First-principles data

- monoclinic CuZnScTe<sub>3</sub> [C2/m, no. 12], element: Cu: r2SCAN, harmonic, at constant volume harmonic heat capacity at 298 K by r2SCAN 144.6 J/(mol K)
- hexagonal Tb<sub>5</sub>Ru<sub>19</sub>P<sub>12</sub> [P-62m, no. 189]: DFT-r2SCAN energy above hull 0.0 meV/atom, states at Fermi level 0.42 per eV per atom, unenhanced Sommerfeld coefficient 36.0 mJ/(mol K²), density 9.63 g/cm³
- orthorhombic Ca<sub>5</sub>YAu<sub>6</sub> [Immm, no. 71]: DFT-r2SCAN energy above hull 33 meV/atom, cohesive energy 3.76 eV/atom, states at Fermi level 0.60 per eV per atom, unenhanced Sommerfeld coefficient 16.9 mJ/(mol K²), density 8.71 g/cm³, formation energy with spin-orbit coupling -0.850 eV/atom
- tetragonal VAu [P4/nmm, no. 129]: PBEsol+DMFT electronic heat capacity coefficient γ 16.136 mJ/(mol K²)
- insoluble anhydrite (CaSO<sub>4</sub>): DFT-r2SCAN isochoric heat capacity (50 K) 16.8 J/(mol K), isochoric heat capacity (100 K) 46.2 J/(mol K), isochoric heat capacity (200 K) 78.6 J/(mol K), isochoric heat capacity (298 K) 98.4 J/(mol K), isochoric heat capacity (600 K) 128.4 J/(mol K), isochoric heat capacity (1000 K) 141.0 J/(mol K) [experiment: heat capacity 99.7 J/(mol K) (298.15 K)]
- RhNi7 [Fm-3m], -2.4% biaxial strain in the (001) plane: PBEsol+DMFT electronic heat capacity coefficient γ 101.52 mJ/(mol K²)
- Ga4AlSb5 [R3m]: r2SCAN+rVV10 vibrational entropy (50 K) 58 J/(mol K), vibrational entropy (100 K) 145 J/(mol K), vibrational entropy (200 K) 279 J/(mol K), vibrational entropy (298 K) 370 J/(mol K), vibrational entropy (600 K) 539 J/(mol K), vibrational entropy (1000 K) 665 J/(mol K)
- monoclinic YMg<sub>11</sub>Ni [C2/m, no. 12]: DFT-r2SCAN energy above hull 36 meV/atom, cohesive energy 2.15 eV/atom, states at Fermi level 0.53 per eV per atom, unenhanced Sommerfeld coefficient 16.4 mJ/(mol K²), density 2.43 g/cm³
- trigonal NbCrMo<sub>2</sub>C<sub>2</sub>N<sub>2</sub> [P-3m1, no. 164]: PBEsol+DMFT electronic heat capacity coefficient γ 8.008 mJ/(mol K²)
- triclinic Be<sub>15</sub>In<sub>2</sub>Ge<sub>15</sub>N<sub>32</sub> [P1, no. 1]: r2SCAN, harmonic, at constant volume harmonic heat capacity at 298 K by r2SCAN 960 J/(mol K)
- orthorhombic Hf<sub>2</sub>AsPS<sub>2</sub> [Imm2, no. 44]: DFT-r2SCAN energy above hull 1 meV/atom, cohesive energy 5.53 eV/atom, states at Fermi level 0.15 per eV per atom, unenhanced Sommerfeld coefficient 2.10 mJ/(mol K²), density 7.98 g/cm³, formation energy with spin-orbit coupling -1.379 eV/atom
- orthorhombic GeVO<sub>4</sub> [Cmmm, no. 65]: r2SCAN+U isochoric heat capacity (50 K) 6.0 J/(mol K), isochoric heat capacity (100 K) 29.4 J/(mol K), isochoric heat capacity (200 K) 76.2 J/(mol K), isochoric heat capacity (298 K) 104.4 J/(mol K), isochoric heat capacity (600 K) 135.6 J/(mol K), isochoric heat capacity (1000 K) 144.0 J/(mol K)